r2SCAN+rVV10 shifted to the HSE06 gap gives C10H6O2S2 in P21/c a direct absorption onset at α = 1 μm⁻¹ of 2.93 eV, a theoretical onset–gap separation (E$_{onset}$ − E$_{gap}$) of 0.12 eV, a direct absorption onset at α = 10 μm⁻¹ of 2.95 eV, an α$_{direct}$ at λ = 589 nm of 0.00 per μm and an ideal PCE at 0.5 μm absorber thickness (direct transitions only) of 5.2 %. r²SCAN gives CeCm$_4$O$_{10}$ in I4/mmm a σ$_{abs}$/V for a small spherical nanoparticle in water at λ = 400–700 nm of 10 μm²/μm³ and a σ$_{abs}$/V for a small spherical nanoparticle in water at λ = 700–1350 nm of 12 μm²/μm³. r²SCAN gives LaRh$_6$In$_5$ intermetallic in Cmmm a number of 5s electrons per indium atom in filled states of 1.0, an occupied In 5s band center relative to the Fermi level of -6.68 eV, a number of 5p electrons per indium atom in filled states of 2.0 and an occupied In 5p band center relative to the Fermi level of -3.83 eV. r2SCAN+SOC gives CrSc$_2$SbO$_8$ in Cmmm a Cr orbital magnetic moment (spin quantization axis along b) of -0.012 μB and a chromium orbital moment m$_{orb}$ for S ∥ c of -0.015 μB.